Calculations on F substituting for Se in rhombohedral Mg₂P₂Se₆ (space group R3̄) with r²SCAN+rVV10 with HSE06 band edges yield a number of singly occupied orbitals in the +1 charge state of 0.00, a number of singly occupied orbitals in the 0 charge state of 1 and a number of singly occupied orbitals in the -1 charge state of 0.00.
With r²SCAN with HSE06 band edges, we obtain for a K interstitial in triclinic K₂Zn(H₂P₂O₇)₂·2H₂O (space group P1̄) a number of singly occupied orbitals in the +1 charge state of 0.00 and a number of singly occupied orbitals in the 0 charge state of 1.
With r²SCAN with HSE06 band edges, we obtain for Al substituting for Mg in monoclinic Ca₂MgWO₆ (calcium magnesium tungstate) (space group P2₁/c) (remark: further charges may be stable) a number of singly occupied orbitals in the +1 charge state of 0.00 and a number of singly occupied orbitals in the 0 charge state of 1.
Calculations on a P vacancy defect in beta-cadmium diphosphide (8b (0.02, 0.02, 0.63)) with r²SCAN with HSE06 band edges (remark: further charges may be stable) yield a number of singly occupied orbitals in the +1 charge state of 0.00, a number of singly occupied orbitals in the 0 charge state of 1 and a number of singly occupied orbitals in the -1 charge state of 0.00.
With r²SCAN with HSE06 band edges, we obtain for H at an interstitial site in triclinic Ga₂₇As₂₆N (space group P1) a number of singly occupied orbitals in the +1 charge state of 0.00 and a number of singly occupied orbitals in the 0 charge state of 1.
Calculations on B at an interstitial site in Ge (germanium) with r²SCAN with HSE06 band edges (remark: further charges may be stable) yield a number of singly occupied orbitals in the +1 charge state of 0.00, a number of singly occupied orbitals in the 0 charge state of 1 and a number of singly occupied orbitals in the -1 charge state of 0.00.
With r²SCAN with HSE06 band edges, we obtain for S on As's site in B6As (space group R-3m) a number of singly occupied orbitals in the +1 charge state of 0.00, a number of singly occupied orbitals in the 0 charge state of 1 and a number of singly occupied orbitals in the -1 charge state of 0.00.
Calculations on Fe on Sn's site in 4H-SnS2 (space group P63mc) with r²SCAN+rVV10 with HSE06 band edges yield a number of singly occupied orbitals in the +1 charge state of 3, a number of singly occupied orbitals in the 0 charge state of 2 and a number of singly occupied orbitals in the -1 charge state of 1.
With r²SCAN with HSE06 band edges, we obtain for N substituting for O in triclinic Y₂MoO₃(SeO₃)₃ (space group P1̄) (lattice site 2i, frac. coords [0.08, 0.6, 0.38]) a number of singly occupied orbitals in the +1 charge state of 0.00, a number of singly occupied orbitals in the 0 charge state of 1 and a number of singly occupied orbitals in the -1 charge state of 0.00.
With r²SCAN with HSE06 band edges, we obtain for a Mo-on-Ca antisite in powellite (calcium molybdenum oxide) (remark: further charges may be stable) a number of singly occupied orbitals in the +4 charge state of 0.00, a number of singly occupied orbitals in the +3 charge state of 1, a number of singly occupied orbitals in the +2 charge state of 2, a number of singly occupied orbitals in the +1 charge state of 3, a number of singly occupied orbitals in the 0 charge state of 4 and a number of singly occupied orbitals in the -1 charge state of 5.
With r²SCAN+rVV10 with HSE06 band edges, we obtain for a S vacancy defect in orthorhombic Rb₂AgNbS₄ (space group Fddd) (remark: further charges may be stable) a number of singly occupied orbitals in the +1 charge state of 1 and a number of singly occupied orbitals in the 0 charge state of 0.00.
Calculations on C substituting for O in tetragonal SiO₂ (silicon(IV) oxide) (space group I4̄2d) with r²SCAN with HSE06 band edges yield a number of singly occupied orbitals in the +2 charge state of 0.00, a number of singly occupied orbitals in the +1 charge state of 1, a number of singly occupied orbitals in the 0 charge state of 2, a number of singly occupied orbitals in the -1 charge state of 1 and a number of singly occupied orbitals in the -2 charge state of 0.00.
With r²SCAN with HSE06 band edges, we obtain for an In vacancy defect in rhombohedral ordered In₁.₅Ga₀.₅O₃ (space group R3̄) a number of singly occupied orbitals in the +1 charge state of 2, a number of singly occupied orbitals in the 0 charge state of 1, a number of singly occupied orbitals in the -1 charge state of 0.00, a number of singly occupied orbitals in the -2 charge state of 1 and a number of singly occupied orbitals in the -3 charge state of 0.00.
With r²SCAN+rVV10 with HSE06 band edges, we obtain for an In-on-Ga antisite in orthorhombic InGaS₃ (space group Cmc2₁) a number of singly occupied orbitals in the +1 charge state of 1 and a number of singly occupied orbitals in the 0 charge state of 0.00.
With r²SCAN with HSE06 band edges, we obtain for a Te vacancy defect in cubic Ba₂CaTeO₆ (space group Fm3̄m) (remark: further charges may be stable) a number of singly occupied orbitals in the -5 charge state of 1 and a number of singly occupied orbitals in the -6 charge state of 0.00.
With r²SCAN with HSE06 band edges, we obtain for Mg substituting for Ga in orthorhombic Ga₂S₃ (digallium trisulfide) (space group Imm2) a number of singly occupied orbitals in the +1 charge state of 0.00, a number of singly occupied orbitals in the 0 charge state of 1 and a number of singly occupied orbitals in the -1 charge state of 0.00.